Calculated properties

At the r²SCAN level, Ca2Ir3ZnSi4 [P-4m2] shows a real part of the dielectric constant at a wavelength of 633 nm of -13 and an ε″(633 nm) of 13.
According to r²SCAN+rVV10, C₁₀H₈Br₂HgN₂S₂ [No. 15] has a C44 of 13.0 GPa, a C55 of 1.5 GPa, a C66 of 1.1 GPa, a C15 of 0.3 GPa, a C25 of -0.2 GPa and a C35 of -2.0 GPa.
According to r²SCAN with HSE06 band edges, the Zr/BP(110) contact (remark: this method failed a lab check: a barrier's change between two contacts on one III–V crystal; this method failed a lab check: a barrier's change between two nitrides or other such compounds on Si or Ge) has a Schottky barrier height for electrons of 1.05 eV and a Schottky barrier height for holes of 0.898 eV.
According to r²SCAN, BaPt₂In₉ [No. 191] has a bare conduction-electron plasma energy Ep of 3.52 eV, a lowest principal unscreened plasma frequency of 3.45 eV, an energy of the lowest plasmon mode of 11.43 eV, a plasmonic figure of merit −ε′/ε″ at 633 nm of 0.68, a solar-weighted absorptance of an optically thick sample of 31 % and a light transmittance τv of a 10 nm layer of 19 %.
At the r²SCAN + spin-orbit coupling level, AgNb3O8 [Ibam] shows a VB spin splitting of 0.00 meV, a coefficient α of the SOC-induced valence-band spin splitting of 0.00 eV Å, an energy separation of the spin-split conduction bands of 0.00 meV and a conduction band spin splitting parameter αc of 0.00 eV Å.
At the PET-OMat-S (machine-learned potential) level, Al₆AsSb₅ [No. 25] shows a bulk modulus K of 51 GPa.
At the PET-OMAD-S (machine-learned potential) level, Hf₃NbN₄ [No. 139] shows a formation enthalpy of -1.76 eV/atom.
At the r²SCAN level, Sr₂Pd₄Ge₃As [No. 115] shows a real part of the dielectric constant at a wavelength of 633 nm of -9.4 and an ε″(633 nm) of 11.
According to r²SCAN, DyZn₃ [No. 62] has an average QTAIM atomic volume of Dy of 17.3 Å³ and an average QTAIM atomic volume of Zn of 18.0 Å³.
According to PET-MAD-S 1.6+D3(BJ) (machine-learned potential), a sheet of CuC₃NH₄I [No. 2] (1 layer) has a cleavage energy of 0.24 J/m2.
At the r²SCAN level, Co₅Ni₆Pt [No. 65] shows a site-projected magnetic moment of Pt of 0.36 μB.
At the LDA level, chalcopyrite ZnSnSb₂ (-3% biaxial strain in the (110) plane) shows an average volume per atom of 28.9 Å3/atom.
According to HSE06, EuAmO₄ [No. 166] has a theoretical smallest valence-to-conduction band separation at the same k-point of 1.18 eV.
According to r²SCAN, BaMg4Sn2 [P42/mnm] has an electronic DOS at the Fermi energy of 0.40 per eV per atom.
According to r²SCAN, ordered YSb₀.₂P₀.₈ [No. 166] has a Drude plasma frequency of 2.3 eV, an RMS Fermi speed of 0.58 ×10⁶ m/s, an electron–phonon coupling-weighted log-average phonon energy ħω_log of 17 meV, an α²F(ω)/ω-weighted RMS phonon energy of 23 meV, a product λ⟨ω²⟩ of electron-phonon coupling strength and mean-square phonon energy of 81 meV² and a phonon energy ħω where cumulative λ(ω) reaches λ/2 of 18 meV.
At the r²SCAN+rVV10 level, Co2Te3 [P63/mcm] shows a formation enthalpy of -0.06 eV/atom.
At the r²SCAN+rVV10 shifted to the HSE06 gap level, C₉H₁₃N₄NdO₉ [No. 2] shows a principal refractive index at 589 nm (35° from a) of 1.58, a refractive index (589 nm, 30° from c) of 1.91 and a principal refractive index at 589 nm (55° from a) of 1.98.
At the r²SCAN level, Na3YPu2S6 [C2/m] shows a VBM offset between the two spin channels of 1.74 eV and an opposite-spin conduction band edge above the CBM of 0.89 eV.
According to r²SCAN+rVV10, Sn5AsTe4 [I4/mmm] has a wavelength of the dip in R(λ) of 490 nm and a reflectance at the local minimum of the reflection spectrum of 67 %.
According to r²SCAN+rVV10, a-(In₂O₃)₀.₃₇₉(ZnO)₀.₃₃₁(SnO₂)₀.₂₉ (remark: a learned potential made the glass) has a dens. of 6.63 g/cm³.
According to HSE06, Cs₂ZnF₅ [No. 123] has a C33 of 56.13 GPa, a C44 of 12.88 GPa, a νH of 0.275, a longitudinal sound speed in the polycrystalline material of 2.976 km s⁻¹, a transverse elastic wave velocity in the polycrystal of 1.658 km s⁻¹ and a Debye temperature from elastic constants of 196.5 K.
At the r²SCAN level, 312 MAX phase Ti₃GeC₂ shows a bulk modulus K of 188 GPa. In experiments on it, the bulk modulus is 169 GPa (sound velocities).
According to r²SCAN, Sc₃Zr₃RuTe₂ [No. 189] has a Te 5s electron count per atom (filled states) of 1.6, an occupied Te 5s band center relative to the Fermi level of -13.20 eV, a Te 5p electron count per atom (filled states) of 4.3 and an occupied Te 5p band center relative to the Fermi level of -5.13 eV.
At the HSE06 level, Rh₂UO₆ [No. 136] shows a theoretical smallest valence-to-conduction band separation at the same k-point of 2.25 eV, a mass per unit volume of 8.56 g/cm³ and a formation energy ΔEcp relative to the most competing phases of -27 meV per atom.